First-principles data

| formula | symmetry | system | method | remark | result |
|---|---|---|---|---|---|
| bcc Rh | - | - | PBEsol | - | average electron speed at the Fermi level 3.415 10⁵ m/s; spin polarization near the Fermi level -28.94 %; energy relative to fcc 383.9 meV/atom |
| intermetallic Pt2AgZn | P4/mmm | under an applied pressure of 6 GPa | LDA (VWN) | doubtful | average electron speed at the Fermi level 9.280 10⁵ m/s |
| intermetallic Ti2Rh | I4/mmm | (001) biaxial strain, ε = -3.6% | AM05 | - | average electron speed at the Fermi level 4.613 10⁵ m/s; total energy per atom referenced to zero strain 37.90 meV/atom; average in-plane stress (σ_xx + σ_yy)/2 (tensile > 0) -11.07 GPa |
| intermetallic MoNi2Ga | P4/mmm | - | LDA | doubtful | average electron speed at the Fermi level 3.538 10⁵ m/s |
| intermetallic V2MoFe | Fm-3m | - | LDA | doubtful | average electron speed at the Fermi level 2.433 10⁵ m/s |
| intermetallic Nb2MoZn | P4/mmm | -1.5% strain applied along the [110] axis | PBEsol+SOC | doubtful | average electron speed at the Fermi level 4.037 10⁵ m/s |
| intermetallic MgScPdSn | F-43m | - | SOGGA11 | doubtful | average electron speed at the Fermi level 5.621 10⁵ m/s |
| HfN | P63/mmc | -2.25% uniaxial strain along [0001], other dimensions held | MS-PBEl | doubtful | average electron speed at the Fermi level 5.263 10⁵ m/s |
| intermetallic Ca2Cu | I4/mmm | - | LDA | - | average electron speed at the Fermi level 4.289 10⁵ m/s |
| intermetallic TiMg | P4/nmm | - | r²SCAN | doubtful | average electron speed at the Fermi level 3.204 10⁵ m/s |